Simulation summary

ScH2I (space group P21/m) | r²SCAN | crystallographic density Dx: 3.66 g/cc | E_coh per atom: 3.27 eV/atom
Bi4Pd4Zr3 (space group I-42m, #121) | r²SCAN | crystallographic density Dx: 9.54 g/cc | E_hull (compound itself excluded from the hull): -30 meV/atom | E_coh per atom: 4.47 eV/atom
amorphous Mo79Ge21 | r²SCAN (remark: a learned potential made the glass; some cells are partly ordered) | mass density ρm: 9.57 g/cc
In2FeSiSe6 (space group P-4, #81) | r2SCAN+rVV10 | crystallographic density Dx: 4.92 g/cc | E_hull (compound itself excluded from the hull): 36 meV/atom | E_coh per atom: 3.66 eV/atom
NdScB2O6 (space group R-3, #148) | r²SCAN | crystallographic density Dx: 4.42 g/cc | E_hull (compound itself excluded from the hull): 17 meV/atom
TaNb5Ge4 (space group P4/m, #83) | r²SCAN | crystallographic density Dx: 9.332 g/cc | mean nearest-neighbour distance: 2.609 angstrom | a: 6.842 angstrom | cell parameter along the c axis: 3.557 angstrom | average bond length from Nb to its 4 closest atoms: 2.673 angstrom
Sn4GeTe4Se (space group R3m, #160) | r2SCAN+rVV10 | crystallographic density Dx: 6.29 g/cc
amorphous Te55As37Ga8 | a learned potential | dens.: 5.302 g/cc | number density of atoms: 30.855 atoms/nm³ | mean coordination number: 2.675
Sr3CaAl4O10 (space group P1) | HSE06 | crystallographic density Dx: 4.277 g/cc | mean nearest-neighbour distance: 1.952 angstrom | a: 5.312 angstrom | lattice parameter b: 5.447 angstrom | cell parameter along the c axis: 8.531 angstrom | average bond length from Ca to its 7 closest atoms: 2.440 angstrom
AlInPAs (space group Pmn21, #31) | r²SCAN | crystallographic density Dx: 4.252 g/cc | mean nearest-neighbour distance: 2.430 angstrom | a: 4.094 angstrom | lattice parameter b: 8.167 angstrom | cell parameter along the c axis: 5.786 angstrom | average distance from the Al site to its 4 nearest neighbors: 2.441 angstrom
amorphous Sb34Te39Se27 | r2SCAN+rVV10 (remark: a learned potential made the glass) | dens.: 5.593 g/cc | modulus of elasticity in tension: 20.481 GPa | mean coordination number: 2.560 | average nearest-neighbor bond length: 2.780 angstrom | formation energy: -0.070 eV/atom
Sc2Zr3N6 (space group C2/m) | r²SCAN | crystallographic density Dx: 5.26 g/cc | E_hull (compound itself excluded from the hull): 76 meV/atom | E_coh per atom: 6.77 eV/atom
Re2La3O10 (space group C2/m, #12) | r²SCAN | crystallographic density Dx: 7.87 g/cc | E_hull (compound itself excluded from the hull): -24 meV/atom | E_coh per atom: 6.54 eV/atom
amorphous Al2O3-SiO2-SrO (molar ratio 63.9:27.9:8.2) | r2SCAN+rVV10 (remark: a learned potential made the glass) | mass density ρm: 3.07 g/cc
Ga6AgCa (space group P4/mmm, #123) | r²SCAN | crystallographic density Dx: 5.98 g/cc | E_hull (compound itself excluded from the hull): 20 meV/atom | E_coh per atom: 2.99 eV/atom | electronic density of states at the Fermi level N(EF): 0.26 per eV per atom
amorphous La68Sc32 oxide | r2SCAN+rVV10 (remark: a learned potential made the glass) | dens.: 5.675 g/cc | modulus of elasticity in tension: 91.773 GPa | avg. CN of cations: 6.292 | average nearest-neighbor bond length: 2.367 angstrom | formation energy: -3.712 eV/atom
Co3FeGe (space group Cmcm, #63) | r²SCAN | crystallographic density Dx: 8.85 g/cc
KSmSe2 (space group R-3m) | r2SCAN+rVV10 | crystallographic density Dx: 4.87 g/cc | E_hull (compound itself excluded from the hull): -172 meV/atom
Hf5Ta3N12 (space group I213) | r²SCAN | crystallographic density Dx: 10.83 g/cc | E_coh per atom: 7.23 eV/atom | electronic density of states at the Fermi level N(EF): 0.34 per eV per atom
NbZrSi2SbSe (space group P4/nmm, #129) | r²SCAN | crystallographic density Dx: 6.61 g/cc | E_hull (compound itself excluded from the hull): 12 meV/atom | E_coh per atom: 5.24 eV/atom | electronic density of states at the Fermi level N(EF): 0.16 per eV per atom
amorphous Sb17Ge15Te68 | r2SCAN+rVV10 (remark: a learned potential made the glass) | dens.: 5.685 g/cc | modulus of elasticity in tension: 21.403 GPa | mean coordination number: 2.684 | average nearest-neighbor bond length: 2.801 angstrom | formation energy: 0.035 eV/atom
PdYGe2 (space group Immm, #71) | r²SCAN | crystallographic density Dx: 7.33 g/cc | E_hull (compound itself excluded from the hull): 6 meV/atom | E_coh per atom: 4.79 eV/atom | electronic density of states at the Fermi level N(EF): 0.33 per eV per atom
TiYSi (space group P4/nmm, #129) | r²SCAN | crystallographic density Dx: 4.41 g/cc | E_hull (compound itself excluded from the hull): -34 meV/atom | E_coh per atom: 5.23 eV/atom | electronic density of states at the Fermi level N(EF): 0.40 per eV per atom
GaInFe4 (space group P-3m1, #164), 2 + 2 superlattice | PBEsol | crystallographic density Dx: 8.715 g/cc | mean nearest-neighbour distance: 2.489 angstrom | a: 4.111 angstrom | cell parameter along the c axis: 10.62 angstrom | average bond length from In to its 14 closest atoms: 2.764 angstrom | average bond length from Ga to its 14 closest atoms: 2.681 angstrom